First-principles data

| Formula | Symmetry | Method | Remark | Maximum polar-mode LO frequency ωLO [1/cm] |
|---|---|---|---|---|
| Na3Rh(NO2)6 | R-3m | r²SCAN | - | 1538 |
| Co2V2O5(SeO3)2 | P21/m | r2SCAN+U and HSE06 | - | 986 |
| CsDyZnTe3 | Cmcm | r2SCAN and r2SCAN+rVV10 | - | 197 |
| CaPtP2O7 | Imma | r²SCAN | - | 1287 |
| CuZn2GaTe4 | I-42m | r2SCAN and r2SCAN+rVV10 | - | 216 |
| melilite-type Ba2MnGe2O7 | - | r2SCAN+U and HSE06 | - | 853 |
| Mg6CoMnO8 | P4/mmm | r2SCAN+U and HSE06 | - | 678 |
| Sr6MgRu2O12 | C2/m | r2SCAN and HSE06 | - | 800 |
| HfSe2 | R-3m | r2SCAN and r2SCAN+rVV10 | - | 231 |
| Cu2ZnGeSe2S2 | Fmm2 | r²SCAN | - | 351 |
| CaLaON | P4/mmm | r²SCAN | - | 528 |
| CsP4N7 | Pnma | r²SCAN | - | 1373 |
| LiH4IO6·H2O | P-1 | r2SCAN and r2SCAN+rVV10 | - | 3700 |
| Ca2Ga2O5 | Ima2 | r²SCAN | - | 757 |
| CuC6N2H4SCl | Ima2 | r2SCAN and r2SCAN+rVV10 | - | 3203 |
| o-LuFeO3 | - | r2SCAN+U and HSE06 | - | 676 |
| LaNbO3(TeO3) | P-1 | r²SCAN | - | 946 |
| Ca2Sb2O2Se3 | C2/m | r²SCAN | - | 619 |
| BaMgMnTe3 | Cmcm | r2SCAN+rVV10 and PBEsol+U | - | 241 |
| Ca2MgBiSb | Cmc21 | r2SCAN and r2SCAN+rVV10 | - | 273 |
| KSc2F7 | Cmmm | r²SCAN | - | 651 |
| monazite SmPO4 | - | r²SCAN | - | 1182 |
| Sr4FeSbO8 | Cmmm | r2SCAN+U and HSE06 | has imaginary modes | 757 |
| Cs2CaF4 | I4/mmm | r²SCAN | - | 443 |